Calculated properties

Task: estimate the r2SCAN result for Ni2S3 [R-3].
Answer: E_hull 90 meV per atom, cohesive energy per atom 4.01 eV per atom, electronic DOS g(EF) 0.31 per eV per atom, bare Sommerfeld coefficient 3.70 mJ/(mol K²) and calculated density 4.52 g/cm3

Task: estimate the r2SCAN result for La3Ag3In8 [Immm].
Answer: E_hull 1 meV per atom, cohesive energy per atom 3.32 eV per atom, electronic DOS g(EF) 0.22 per eV per atom, bare Sommerfeld coefficient 7.3 mJ/(mol K²) and calculated density 7.86 g/cm3

Task: estimate the r2SCAN result for MnPd12Au5 [C2/m].
Answer: E_hull 7 meV per atom, cohesive energy per atom 4.01 eV per atom, electronic DOS g(EF) 0.93 per eV per atom, bare Sommerfeld coefficient 39.2 mJ/(mol K²), calculated density 13.68 g/cm3 and energy of formation including the spin-orbit interaction -0.150 eV per atom

Q: What does r2SCAN give for Y2MnRu5B2 [P4/mbm]?
A: The E_hull is 32 meV per atom, the cohesive energy per atom is 5.93 eV per atom, the electronic DOS g(EF) is 0.64 per eV per atom, the bare Sommerfeld coefficient is 15.0 mJ/(mol K²) and the calculated density is 9.01 g/cm3.

Task: estimate the r2SCAN result for Ce2Sc2Si2C [I4/mmm].
Answer: E_hull 0.0 meV per atom, cohesive energy per atom 5.52 eV per atom, electronic DOS g(EF) 0.36 per eV per atom, bare Sommerfeld coefficient 5.95 mJ/(mol K²) and calculated density 4.69 g/cm3

Task: estimate the r2SCAN result for Mn2GaGe [I4mm].
Answer: E_hull 88 meV per atom, cohesive energy per atom 3.40 eV per atom, electronic DOS g(EF) 0.32 per eV per atom, bare Sommerfeld coefficient 3.00 mJ/(mol K²) and calculated density 6.67 g/cm3

Task: estimate the r2SCAN result for CsLaFe4P4 [P4/mmm].
Answer: E_hull 2 meV per atom, cohesive energy per atom 4.39 eV per atom, electronic DOS g(EF) 0.28 per eV per atom, bare Sommerfeld coefficient 6.6 mJ/(mol K²) and calculated density 5.32 g/cm3

Q: What does r2SCAN give for Pd5Zn2Al [Pbam]?
A: The E_hull is 0.0 meV per atom, the cohesive energy per atom is 4.03 eV per atom, the electronic DOS g(EF) is 0.25 per eV per atom, the bare Sommerfeld coefficient is 4.80 mJ/(mol K²) and the calculated density is 10.05 g/cm3.

Q: What does r2SCAN give for Sr2PtScO6 [Fm-3m]?
A: The E_hull is 9 meV per atom, the cohesive energy per atom is 5.54 eV per atom, the electronic DOS g(EF) is 0.38 per eV per atom, the bare Sommerfeld coefficient is 9.0 mJ/(mol K²), the calculated density is 6.63 g/cm3 and the energy of formation including the spin-orbit interaction is -2.531 eV per atom.

Task: estimate the r2SCAN result for Ca2ZnAl7 [P-4m2].
Answer: E_hull 29 meV per atom, cohesive energy per atom 3.32 eV per atom, electronic DOS g(EF) 0.22 per eV per atom, bare Sommerfeld coefficient 5.2 mJ/(mol K²) and calculated density 2.70 g/cm3

Q: What does r2SCAN give for MgRh2Al [Fm-3m]?
A: The E_hull is 0.0 meV per atom, the cohesive energy per atom is 4.94 eV per atom, the electronic DOS g(EF) is 0.27 per eV per atom, the bare Sommerfeld coefficient is 2.52 mJ/(mol K²) and the calculated density is 7.74 g/cm3.

Q: What does r2SCAN+rVV10 give for Ba2GaZrTe5 [Cmc21]?
A: The E_hull is 62 meV per atom, the cohesive energy per atom is 4.21 eV per atom, the electronic DOS g(EF) is 0.32 per eV per atom, the bare Sommerfeld coefficient is 6.75 mJ/(mol K²), the calculated density is 5.79 g/cm3 and the energy of formation including the spin-orbit interaction is -1.316 eV per atom.

Q: What does r2SCAN give for BaCu6Sn2 [P4/mmm]?
A: The E_hull is 134 meV per atom, the cohesive energy per atom is 3.65 eV per atom, the electronic DOS g(EF) is 0.33 per eV per atom, the bare Sommerfeld coefficient is 7.02 mJ/(mol K²), the calculated density is 7.55 g/cm3 and the energy of formation including the spin-orbit interaction is -0.099 eV per atom.

Task: estimate the r2SCAN+rVV10 result for Ba2Pt2Al [R-3m].
Answer: E_hull 61 meV per atom, cohesive energy per atom 4.90 eV per atom, electronic DOS g(EF) 0.55 per eV per atom, bare Sommerfeld coefficient 6.45 mJ/(mol K²), calculated density 7.25 g/cm3 and energy of formation including the spin-orbit interaction -0.783 eV per atom

Task: estimate the r2SCAN result for Ta4CP2 [P-62m].
Answer: E_hull 72 meV per atom, cohesive energy per atom 7.42 eV per atom, electronic DOS g(EF) 0.48 per eV per atom, bare Sommerfeld coefficient 7.91 mJ/(mol K²), calculated density 13.23 g/cm3 and energy of formation including the spin-orbit interaction -0.815 eV per atom

Task: estimate the r2SCAN result for La6Pt5Cu [P-1].
Answer: E_hull 104 meV per atom, cohesive energy per atom 5.65 eV per atom, electronic DOS g(EF) 0.66 per eV per atom, bare Sommerfeld coefficient 18.6 mJ/(mol K²), calculated density 10.38 g/cm3 and energy of formation including the spin-orbit interaction -0.958 eV per atom